Simulation summary

With DFT-r2SCAN, we obtain for tetragonal Zr-Rh-Ag compound Zr3Rh2Ag [P4/mmm, tetragonal] a unit-cell volume of 110.9 Å³ and a number of formula units Z of 1. With r2SCAN+rVV10, we obtain for orthorhombic Pd-Sn-Bi compound Pd2SnBi2 [Cmcm, orthorhombic] a unit-cell volume of 465.6 Å³ and a number of atoms in the cell of 20. With DFT-r2SCAN, we obtain for Ba2LuAuO6 [Fm-3m] a unit-cell volume (40 atoms) of 576.1 Å³. Calculations on monoclinic Ba12Sr4Ca7Mo8O48B [Cm, monoclinic] with DFT-HSE06 yield a unit-cell volume (160 atoms) of 2317 Å³. With AM05, we obtain for AuNiSn2 [P-6m2] a unit-cell volume (8 atoms) of 156.1 Å³. Calculations on tetragonal SnRuSrBaO6 [I-4, tetragonal] with DFT-PBE yield a unit-cell volume of 271.7 Å³ and a number of formula units Z of 2. With DFT-PBEsol, we obtain for Cd5Zn5S2Te8 [Cm] a unit-cell volume of 1161 Å³ and a number of formula units Z of 2. Calculations on cubic Al4P3N [P-43m, cubic] with DFT-r2SCAN yield a unit-cell volume (Z = 1) of 139.0 Å³ and a volume per atom of 17.37 Å³.